TaPt₃ (space group Pm3̄m, cubic) was studied in r²SCAN, where its lattice constant a equals 3.971 Å, its theoretical density equals 20.32 g cm⁻³ and its mean nearest-neighbor separation equals 2.808 Å.